Compound; Symmetry; Method; Result
Zr3Nb2TiN6; P3m1; GGA-PBEsol; "unit cell volume 131.0 Å³; number of formula units Z 1; volume per atom 10.91 Å³"
Hf2ZrNbO8; Pmm2; SevenNet-l3i5 (machine-learned potential); "unit cell volume 137.0 Å³; number of atoms in the cell 12"
intermetallic OsNi₁₂Ga₃; P4/mmm; r2SCAN meta-GGA; unit-cell volume (Z = 1) 178.2 Å³
BaCdSe₂O₆; R-3; HSE06 hybrid DFT; cell volume V (hexagonal axes, 30 atoms) 496.6 Å³
Mg6ZnFe17O31N; P1; r2SCAN meta-GGA; "unit cell volume (56 atoms) 582.4 Å³; volume per atom 10.40 Å³"
potassium bismuth copper sulfide (KBi₂CuS₄); R3m; r2SCAN meta-GGA; "unit-cell volume (hexagonal axes) 587.5 Å³; number of atoms in the cell 24"
intermetallic Zr₅Co₃; P6₃/mcm; r2SCAN meta-GGA; "unit cell volume (Z = 2) 286.7 Å³; volume per atom 17.92 Å³"
AlSb₂S₄Br; C2/m; r2SCAN+rVV10; "unit cell volume (16 atoms) 368.5 Å³; volume per atom 23.03 Å³"